First-principles data

Q: What does DFT (r2SCAN) give for Hf2V3Ga in R-3m?
A: The ρλ product along the least favorable axis is 12.0 ×10⁻¹⁶ Ω m² and the spin polarization P of the electric current is 7 %.

Task: estimate the DFT (r2SCAN) result for TiCrAs in P-62m, hexagonal.
Answer: ρλ product along the least favorable axis 38.0 ×10⁻¹⁶ Ω m² and spin polarization P of the electric current -6 %

Task: estimate the DFT (r2SCAN) result for Y2Co3Ga5 in Ibam, orthorhombic.
Answer: ρλ product along the least favorable axis 53.6 ×10⁻¹⁶ Ω m² and spin polarization P of the electric current 7 %

Task: estimate the DFT (r2SCAN) result for Pd2Pt6In in P42/mnm, tetragonal.
Answer: ρλ product along the least favorable axis 10.8 ×10⁻¹⁶ Ω m²

Task: estimate the DFT (r2SCAN) result for Zr2Mn3Ga in P63/mmc, hexagonal.
Answer: ρλ product along the least favorable axis 27.4 ×10⁻¹⁶ Ω m²

Task: estimate the DFT (r2SCAN) result for Cu2FeTi3S8 in R-3m, rhombohedral.
Answer: ρλ product along the least favorable axis 49.5 ×10⁻¹⁶ Ω m²

Q: What does DFT (r2SCAN) give for IrAuIn4 in P4/mmm, tetragonal?
A: The ρλ product along the least favorable axis is 11.9 ×10⁻¹⁶ Ω m².

Q: What does DFT (r2SCAN) give for Y2NiGe2 in C2/m?
A: The ρλ product along the least favorable axis is 29.1 ×10⁻¹⁶ Ω m² and the spin polarization P of the electric current is 22 %.

Task: estimate the DFT (r2SCAN) result for U3Co4Ge7 in I4/mmm, tetragonal.
Answer: ρλ product along the least favorable axis 47.1 ×10⁻¹⁶ Ω m² and spin polarization P of the electric current -26 %

Q: What does DFT (r2SCAN) give for Y8CSe4S3 in R-3m, rhombohedral?
A: The ρλ product along the least favorable axis is 38.1 ×10⁻¹⁶ Ω m².

Task: estimate the DFT (r2SCAN) result for LaRu2P in Cmcm, orthorhombic.
Answer: ρλ product along the least favorable axis 63.1 ×10⁻¹⁶ Ω m²

Task: estimate the DFT (r2SCAN) result for La6CS5 in C2/m, monoclinic.
Answer: ρλ product along the least favorable axis 21.8 ×10⁻¹⁶ Ω m²

Task: estimate the r2SCAN+rVV10 result for La3SbN in P63/mmc, hexagonal.
Answer: ρλ product along the least favorable axis 25.8 ×10⁻¹⁶ Ω m² and spin polarization P of the electric current -7 %

Q: What does DFT (r2SCAN) give for Y3Rh4Zn4 in Immm, orthorhombic?
A: The ρλ product along the least favorable axis is 31.0 ×10⁻¹⁶ Ω m².

Task: estimate the DFT (r2SCAN) result for Sr3Cu4Zn4 in Immm, orthorhombic.
Answer: ρλ product along the least favorable axis 15.2 ×10⁻¹⁶ Ω m²

Task: estimate the DFT (r2SCAN) result for LaPdIn6 in P4/mmm.
Answer: ρλ product along the least favorable axis 32.2 ×10⁻¹⁶ Ω m²

Q: What does DFT (r2SCAN) give for La2Au3Al6 in P-62m, hexagonal?
A: The ρλ product along the least favorable axis is 36.9 ×10⁻¹⁶ Ω m².

Q: What does DFT (r2SCAN) give for Sr2Au4ZnGe3 in P-4m2, tetragonal?
A: The ρλ product along the least favorable axis is 22.6 ×10⁻¹⁶ Ω m².

Q: What does DFT (r2SCAN) give for Nb8V2Mo in C2/m, monoclinic?
A: The ρλ product along the least favorable axis is 15.0 ×10⁻¹⁶ Ω m².

Task: estimate the DFT (r2SCAN) result for MnFe5 in Cmmm.
Answer: ρλ product along the least favorable axis 11.2 ×10⁻¹⁶ Ω m² and spin polarization P of the electric current 43 %

Task: estimate the DFT (r2SCAN) result for Y2Ag3AuAl4 in P-4m2, tetragonal.
Answer: ρλ product along the least favorable axis 15.3 ×10⁻¹⁶ Ω m²

Q: What does DFT (r2SCAN) give for YRh2Si2 in P4/nmm, tetragonal?
A: The ρλ product along the least favorable axis is 24.0 ×10⁻¹⁶ Ω m².

Task: estimate the DFT (r2SCAN) result for La2Ag4InGa3 in P-4m2, tetragonal.
Answer: ρλ product along the least favorable axis 17.3 ×10⁻¹⁶ Ω m²

Task: estimate the DFT (r2SCAN) result for Ca2PuIr2 in Immm, orthorhombic.
Answer: ρλ product along the least favorable axis 112 ×10⁻¹⁶ Ω m²